Computed values

crystal, symmetry, functional, result
CuHg2InS4, "Pmn21, No. 31", r²SCAN, mean on site force constant (Cu) 60 N/m; mean on site force constant (Hg) 65 N/m; mean on site force constant (In) 146 N/m; mean on site force constant (S) 123 N/m
CuInGa4Te8, P-42m, r2SCAN+rVV10, mean on site force constant (Cu) 68 N/m; mean on site force constant (In) 119 N/m; mean on site force constant (Ga) 118 N/m; mean on site force constant (Te) 109 N/m
BeF4H4LiN, "Pna21, No. 33", r²SCAN, mean on site force constant (Li) 94 N/m; mean on site force constant (Be) 307 N/m; mean on site force constant (N) 1055 N/m; mean on site force constant (H) 267 N/m; mean on site force constant (F) 134 N/m
CrO6Sr2V, "Fm-3m, No. 225", r2SCAN+U, mean on site force constant (Sr) 108 N/m; mean on site force constant (Cr) 334 N/m; mean on site force constant (V) 374 N/m; mean on site force constant (O) 191 N/m
Y3AgSiS7, P63, r²SCAN, mean on site force constant (Ag) 118 N/m; mean on site force constant (Y) 101 N/m; mean on site force constant (Si) 306 N/m; mean on site force constant (S) 135 N/m
C7H6N2S, "P21/m, No. 11", r2SCAN+rVV10, mean on site force constant (C) 787 N/m; mean on site force constant (H) 233 N/m; mean on site force constant (N) 821 N/m; mean on site force constant (S) 204 N/m
BaNa2O4Ti, "I-42m, No. 121", r²SCAN, mean on site force constant (Na) 80 N/m; mean on site force constant (Ba) 85 N/m; mean on site force constant (Ti) 572 N/m; mean on site force constant (O) 178 N/m
AgO2Sr, "C2/m, No. 12", r²SCAN, mean on site force constant (Ag) 219 N/m; mean on site force constant (Sr) 112 N/m; mean on site force constant (O) 131 N/m
BaDy2MnO5, Pnma, r2SCAN+U, mean on site force constant (Ba) 86 N/m; mean on site force constant (Dy) 240 N/m; mean on site force constant (Mn) 205 N/m; mean on site force constant (O) 143 N/m
CsEuS4Si, "P212121, No. 19", r2SCAN+rVV10, mean on site force constant (Cs) 27 N/m; mean on site force constant (Eu) 108 N/m; mean on site force constant (Si) 295 N/m; mean on site force constant (S) 129 N/m
Ga2GeO5, "Cmcm, No. 63", r²SCAN, mean on site force constant (Ga) 297 N/m; mean on site force constant (Ge) 439 N/m; mean on site force constant (O) 271 N/m
Y6MnSn2S14, P3, r²SCAN, mean on site force constant (Y) 114 N/m; mean on site force constant (Mn) 80 N/m; mean on site force constant (Sn) 244 N/m; mean on site force constant (S) 117 N/m
Bi2Cs2Rb2Zn, "R-3m, No. 166", r2SCAN+rVV10, mean on site force constant (Cs) 20 N/m; mean on site force constant (Rb) 17 N/m; mean on site force constant (Zn) 87 N/m; mean on site force constant (Bi) 63 N/m
Al2MgO4, "Cmcm, No. 63", r²SCAN, mean on site force constant (Mg) 164 N/m; mean on site force constant (Al) 337 N/m; mean on site force constant (O) 270 N/m
CDy2N2O2, "P-3m1, No. 164", r²SCAN, mean on site force constant (Dy) 255 N/m; mean on site force constant (C) 871 N/m; mean on site force constant (O) 205 N/m; mean on site force constant (N) 491 N/m
Sr2AgCuO4, P4/mmm, r²SCAN, mean on site force constant (Ag) 169 N/m; mean on site force constant (Sr) 104 N/m; mean on site force constant (Cu) 264 N/m; mean on site force constant (O) 115 N/m
MgSn3Te4, "P4/mmm, No. 123", r2SCAN+rVV10, mean on site force constant (Mg) 29 N/m; mean on site force constant (Sn) 45 N/m; mean on site force constant (Te) 57 N/m
scheelite-type CaMoO4, I41/a, r²SCAN, mean on site force constant (Ca) 105 N/m; mean on site force constant (Mo) 911 N/m; mean on site force constant (O) 252 N/m
brownmillerite Ca2Cr2O5, -, r2SCAN+U, mean on site force constant (Ca) 120 N/m; mean on site force constant (Cr) 376 N/m; mean on site force constant (O) 194 N/m
triclinic La2O9W2, -, r²SCAN, mean on site force constant (La) 159 N/m; mean on site force constant (W) 808 N/m; mean on site force constant (O) 238 N/m
NaCrSeS, R3m, r²SCAN, mean on site force constant (Na) 37 N/m; mean on site force constant (Cr) 168 N/m; mean on site force constant (Se) 121 N/m; mean on site force constant (S) 117 N/m
Ba2CoO6Ru, "C2/m, No. 12", r2SCAN+U, mean on site force constant (Ba) 92 N/m; mean on site force constant (Co) 341 N/m; mean on site force constant (Ru) 557 N/m; mean on site force constant (O) 178 N/m
CaZnTi2O6, C2/c, r²SCAN, mean on site force constant (Ca) 113 N/m; mean on site force constant (Zn) 180 N/m; mean on site force constant (Ti) 503 N/m; mean on site force constant (O) 220 N/m
AuCl8H2Tl, "P-1, No. 2", r2SCAN+rVV10, mean on site force constant (Tl) 168 N/m; mean on site force constant (Au) 302 N/m; mean on site force constant (H) 106 N/m; mean on site force constant (Cl) 103 N/m
FMgSbSr, "P4/nmm, No. 129", r²SCAN, mean on site force constant (Sr) 71 N/m; mean on site force constant (Mg) 83 N/m; mean on site force constant (Sb) 97 N/m; mean on site force constant (F) 56 N/m
Zn2SnSiAs4, I-42m, r²SCAN, mean on site force constant (Zn) 110 N/m; mean on site force constant (Sn) 159 N/m; mean on site force constant (Si) 197 N/m; mean on site force constant (As) 167 N/m
AsBa2O6Sc, "Fm-3m, No. 225", r²SCAN, mean on site force constant (Ba) 150 N/m; mean on site force constant (Sc) 205 N/m; mean on site force constant (As) 446 N/m; mean on site force constant (O) 175 N/m
BaCo4O12Sb2, "I4/m, No. 87", r2SCAN+U, mean on site force constant (Ba) 73 N/m; mean on site force constant (Co) 497 N/m; mean on site force constant (Sb) 580 N/m; mean on site force constant (O) 275 N/m
NaC2O3N2H3, P21/m, r²SCAN, mean on site force constant (Na) 49 N/m; mean on site force constant (C) 829 N/m; mean on site force constant (O) 371 N/m; mean on site force constant (N) 715 N/m; mean on site force constant (H) 237 N/m
O6PbTi2, "C2/m, No. 12", r²SCAN, mean on site force constant (Pb) 251 N/m; mean on site force constant (Ti) 350 N/m; mean on site force constant (O) 201 N/m
Cu2GdO8RuSr2, "P4/mbm, No. 127", r²SCAN, mean on site force constant (Sr) 81 N/m; mean on site force constant (Gd) 175 N/m; mean on site force constant (Cu) 244 N/m; mean on site force constant (Ru) 473 N/m; mean on site force constant (O) 159 N/m
SrLaON, Pmma, r²SCAN, mean on site force constant (Sr) 122 N/m; mean on site force constant (La) 181 N/m; mean on site force constant (O) 87 N/m; mean on site force constant (N) 113 N/m